Calculated properties

DFT-r2SCAN run on tetragonal Li4RhPdCd2 [P-4m2] finished: plasma frequency = 5.05 eV, rms Fermi velocity = 6.61 ×10⁵ m/s, resistivity times mean free path = 14.5 ×10⁻¹⁶ Ω m², lowest plasma frequency = 4.97 eV, highest plasma frequency = 5.20 eV, resistivity times mean free path along best axis = 13.9 ×10⁻¹⁶ Ω m²
DFT-r2SCAN run on tetragonal MgZr5Ru4 [P4/mmm] finished: plasma frequency = 2.75 eV, rms Fermi velocity = 4.42 ×10⁵ m/s, resistivity times mean free path = 32.7 ×10⁻¹⁶ Ω m², lowest plasma frequency = 1.72 eV, highest plasma frequency = 3.13 eV, resistivity times mean free path along best axis = 25.8 ×10⁻¹⁶ Ω m²
DFT-r2SCAN run on La2MgZn [P4/mmm] finished: plasma frequency = 3.47 eV, rms Fermi velocity = 4.04 ×10⁵ m/s, resistivity times mean free path = 18.1 ×10⁻¹⁶ Ω m², lowest plasma frequency = 3.21 eV, highest plasma frequency = 3.93 eV, resistivity times mean free path along best axis = 14.0 ×10⁻¹⁶ Ω m²
DFT-r2SCAN run on tetragonal BaAg3Au [I4mm] finished: plasma frequency = 4.50 eV, rms Fermi velocity = 8.04 ×10⁵ m/s, resistivity times mean free path = 20.5 ×10⁻¹⁶ Ω m², lowest plasma frequency = 4.12 eV, highest plasma frequency = 4.68 eV, resistivity times mean free path along best axis = 19.3 ×10⁻¹⁶ Ω m²
r²SCAN+rVV10 run on Rb2NiMnSe4 [Fddd] finished: plasma frequency = 1.78 eV, rms Fermi velocity = 3.02 ×10⁵ m/s, resistivity times mean free path = 50.3 ×10⁻¹⁶ Ω m², lowest plasma frequency = 0.30 eV, highest plasma frequency = 2.99 eV, resistivity times mean free path along best axis = 18.5 ×10⁻¹⁶ Ω m²
DFT-r2SCAN run on NaTl [Cmcm] finished: plasma frequency = 5.04 eV, rms Fermi velocity = 7.66 ×10⁵ m/s, resistivity times mean free path = 16.7 ×10⁻¹⁶ Ω m², lowest plasma frequency = 2.79 eV, highest plasma frequency = 6.04 eV, resistivity times mean free path along best axis = 12.4 ×10⁻¹⁶ Ω m²
DFT-r2SCAN run on orthorhombic FeNi2Ir [Pmmn] finished: plasma frequency = 4.24 eV, rms Fermi velocity = 4.69 ×10⁵ m/s, resistivity times mean free path = 14.2 ×10⁻¹⁶ Ω m², lowest plasma frequency = 4.16 eV, highest plasma frequency = 4.30 eV, resistivity times mean free path along best axis = 12.7 ×10⁻¹⁶ Ω m²
DFT-r2SCAN run on trigonal SrMgAg2Zn2 [P-3m1] finished: plasma frequency = 5.98 eV, rms Fermi velocity = 8.68 ×10⁵ m/s, resistivity times mean free path = 12.8 ×10⁻¹⁶ Ω m², lowest plasma frequency = 3.91 eV, highest plasma frequency = 6.78 eV, resistivity times mean free path along best axis = 10.3 ×10⁻¹⁶ Ω m²
r²SCAN+rVV10 run on orthorhombic Ba2MgScSe5 [Cmc21] finished: plasma frequency = 1.39 eV, rms Fermi velocity = 1.73 ×10⁵ m/s, resistivity times mean free path = 47.0 ×10⁻¹⁶ Ω m², lowest plasma frequency = 1.09 eV, highest plasma frequency = 1.67 eV, resistivity times mean free path along best axis = 33.3 ×10⁻¹⁶ Ω m²
DFT-r2SCAN run on monoclinic In8Sn3Bi2 [C2/m] finished: plasma frequency = 5.42 eV, rms Fermi velocity = 8.24 ×10⁵ m/s, resistivity times mean free path = 14.7 ×10⁻¹⁶ Ω m², lowest plasma frequency = 5.12 eV, highest plasma frequency = 5.56 eV, resistivity times mean free path along best axis = 14.2 ×10⁻¹⁶ Ω m²
DFT-r2SCAN run on monoclinic La3Rh2Ga4 [C2/m] finished: plasma frequency = 2.62 eV, rms Fermi velocity = 2.84 ×10⁵ m/s, resistivity times mean free path = 22.2 ×10⁻¹⁶ Ω m², lowest plasma frequency = 2.31 eV, highest plasma frequency = 2.85 eV, resistivity times mean free path along best axis = 19.9 ×10⁻¹⁶ Ω m²
DFT-r2SCAN run on orthorhombic Sc4AuCBi [Cmcm] finished: plasma frequency = 1.61 eV, rms Fermi velocity = 2.04 ×10⁵ m/s, resistivity times mean free path = 43.6 ×10⁻¹⁶ Ω m², lowest plasma frequency = 1.53 eV, highest plasma frequency = 1.74 eV, resistivity times mean free path along best axis = 41.0 ×10⁻¹⁶ Ω m²
DFT-r2SCAN run on tetragonal Y2ScGaN [P4/mmm] finished: plasma frequency = 3.12 eV, rms Fermi velocity = 4.10 ×10⁵ m/s, resistivity times mean free path = 20.9 ×10⁻¹⁶ Ω m², lowest plasma frequency = 3.07 eV, highest plasma frequency = 3.14 eV, resistivity times mean free path along best axis = 20.8 ×10⁻¹⁶ Ω m²
DFT-r2SCAN run on orthorhombic Ir2ZrIn [Pmmm] finished: plasma frequency = 5.06 eV, rms Fermi velocity = 8.34 ×10⁵ m/s, resistivity times mean free path = 16.3 ×10⁻¹⁶ Ω m², lowest plasma frequency = 2.30 eV, highest plasma frequency = 7.06 eV, resistivity times mean free path along best axis = 8.38 ×10⁻¹⁶ Ω m²
DFT-r2SCAN run on ScHfNb2C4 [R3m] finished: plasma frequency = 3.82 eV, rms Fermi velocity = 4.99 ×10⁵ m/s, resistivity times mean free path = 17.5 ×10⁻¹⁶ Ω m², lowest plasma frequency = 3.74 eV, highest plasma frequency = 3.97 eV, resistivity times mean free path along best axis = 15.8 ×10⁻¹⁶ Ω m²
DFT-r2SCAN run on tetragonal Y6MgIn [P4/mmm] finished: plasma frequency = 2.48 eV, rms Fermi velocity = 2.77 ×10⁵ m/s, resistivity times mean free path = 24.4 ×10⁻¹⁶ Ω m², lowest plasma frequency = 2.20 eV, highest plasma frequency = 2.61 eV, resistivity times mean free path along best axis = 22.0 ×10⁻¹⁶ Ω m²
DFT-r2SCAN run on monoclinic Ti8Si2Sb [C2/m] finished: plasma frequency = 1.50 eV, rms Fermi velocity = 1.54 ×10⁵ m/s, resistivity times mean free path = 36.1 ×10⁻¹⁶ Ω m², lowest plasma frequency = 1.27 eV, highest plasma frequency = 1.68 eV, resistivity times mean free path along best axis = 28.9 ×10⁻¹⁶ Ω m²
DFT-r2SCAN run on orthorhombic ZrFe4Si2 [Pnnm] finished: plasma frequency = 3.29 eV, rms Fermi velocity = 3.23 ×10⁵ m/s, resistivity times mean free path = 16.0 ×10⁻¹⁶ Ω m², lowest plasma frequency = 2.96 eV, highest plasma frequency = 3.69 eV, resistivity times mean free path along best axis = 13.6 ×10⁻¹⁶ Ω m²
r²SCAN+rVV10 run on monoclinic SnBiP [C2/m] finished: plasma frequency = 6.07 eV, rms Fermi velocity = 9.50 ×10⁵ m/s, resistivity times mean free path = 14.2 ×10⁻¹⁶ Ω m², lowest plasma frequency = 4.48 eV, highest plasma frequency = 7.43 eV, resistivity times mean free path along best axis = 10.0 ×10⁻¹⁶ Ω m²
DFT-r2SCAN run on trigonal Y3SnS2 [P-3m1] finished: plasma frequency = 3.85 eV, rms Fermi velocity = 4.76 ×10⁵ m/s, resistivity times mean free path = 17.3 ×10⁻¹⁶ Ω m², lowest plasma frequency = 2.05 eV, highest plasma frequency = 4.48 eV, resistivity times mean free path along best axis = 12.9 ×10⁻¹⁶ Ω m²
DFT-r2SCAN run on monoclinic Mg3Ti2TaN6 [C2/m] finished: plasma frequency = 3.39 eV, rms Fermi velocity = 4.56 ×10⁵ m/s, resistivity times mean free path = 20.5 ×10⁻¹⁶ Ω m², lowest plasma frequency = 2.58 eV, highest plasma frequency = 3.96 eV, resistivity times mean free path along best axis = 16.0 ×10⁻¹⁶ Ω m²
DFT-r2SCAN run on orthorhombic V3Co5 [Cmmm] finished: plasma frequency = 2.65 eV, rms Fermi velocity = 2.14 ×10⁵ m/s, resistivity times mean free path = 16.5 ×10⁻¹⁶ Ω m², lowest plasma frequency = 2.47 eV, highest plasma frequency = 2.90 eV, resistivity times mean free path along best axis = 14.3 ×10⁻¹⁶ Ω m²
DFT-r2SCAN run on ZrNi6Si4 [P-6m2] finished: plasma frequency = 3.04 eV, rms Fermi velocity = 2.29 ×10⁵ m/s, resistivity times mean free path = 15.2 ×10⁻¹⁶ Ω m², lowest plasma frequency = 2.72 eV, highest plasma frequency = 3.60 eV, resistivity times mean free path along best axis = 10.6 ×10⁻¹⁶ Ω m²
r²SCAN+U run on trigonal NiIrAsO6 [P-31c] finished: plasma frequency = 1.15 eV, rms Fermi velocity = 2.00 ×10⁵ m/s, resistivity times mean free path = 81.2 ×10⁻¹⁶ Ω m², lowest plasma frequency = 0.47 eV, highest plasma frequency = 1.37 eV, resistivity times mean free path along best axis = 58.6 ×10⁻¹⁶ Ω m²
DFT-r2SCAN run on orthorhombic La6SnGe2 [Immm] finished: plasma frequency = 1.48 eV, rms Fermi velocity = 1.92 ×10⁵ m/s, resistivity times mean free path = 47.4 ×10⁻¹⁶ Ω m², lowest plasma frequency = 1.25 eV, highest plasma frequency = 1.71 eV, resistivity times mean free path along best axis = 38.3 ×10⁻¹⁶ Ω m²
DFT-r2SCAN run on monoclinic CuMnS4 [P21/c] finished: plasma frequency = 3.03 eV, rms Fermi velocity = 4.52 ×10⁵ m/s, resistivity times mean free path = 24.6 ×10⁻¹⁶ Ω m², lowest plasma frequency = 2.93 eV, highest plasma frequency = 3.09 eV, resistivity times mean free path along best axis = 23.6 ×10⁻¹⁶ Ω m²
DFT-r2SCAN run on orthorhombic ZrPt2Cu [Pmmn] finished: plasma frequency = 4.96 eV, rms Fermi velocity = 6.56 ×10⁵ m/s, resistivity times mean free path = 14.1 ×10⁻¹⁶ Ω m², lowest plasma frequency = 3.48 eV, highest plasma frequency = 5.80 eV, resistivity times mean free path along best axis = 10.8 ×10⁻¹⁶ Ω m²
DFT-r2SCAN run on tetragonal Ca2LaGaN [P4/mmm] finished: plasma frequency = 2.09 eV, rms Fermi velocity = 2.43 ×10⁵ m/s, resistivity times mean free path = 30.8 ×10⁻¹⁶ Ω m², lowest plasma frequency = 1.99 eV, highest plasma frequency = 2.26 eV, resistivity times mean free path along best axis = 23.0 ×10⁻¹⁶ Ω m²
DFT-r2SCAN run on trigonal SrMgAu2Al2 [P-3m1] finished: plasma frequency = 5.54 eV, rms Fermi velocity = 9.41 ×10⁵ m/s, resistivity times mean free path = 15.6 ×10⁻¹⁶ Ω m², lowest plasma frequency = 1.88 eV, highest plasma frequency = 6.65 eV, resistivity times mean free path along best axis = 11.0 ×10⁻¹⁶ Ω m²
DFT-r2SCAN run on monoclinic Mg4Ni2Ga3 [C2/m] finished: plasma frequency = 4.80 eV, rms Fermi velocity = 7.09 ×10⁵ m/s, resistivity times mean free path = 15.9 ×10⁻¹⁶ Ω m², lowest plasma frequency = 3.94 eV, highest plasma frequency = 5.52 eV, resistivity times mean free path along best axis = 13.0 ×10⁻¹⁶ Ω m²
DFT-r2SCAN run on hexagonal La5FePb3 [P63/mcm] finished: plasma frequency = 1.22 eV, rms Fermi velocity = 2.22 ×10⁵ m/s, resistivity times mean free path = 80.6 ×10⁻¹⁶ Ω m², lowest plasma frequency = 1.00 eV, highest plasma frequency = 1.56 eV, resistivity times mean free path along best axis = 51.9 ×10⁻¹⁶ Ω m²
DFT-r2SCAN run on tetragonal Cu5AlP [P4/mmm] finished: plasma frequency = 6.45 eV, rms Fermi velocity = 8.41 ×10⁵ m/s, resistivity times mean free path = 10.4 ×10⁻¹⁶ Ω m², lowest plasma frequency = 6.45 eV, highest plasma frequency = 6.46 eV, resistivity times mean free path along best axis = 10.4 ×10⁻¹⁶ Ω m²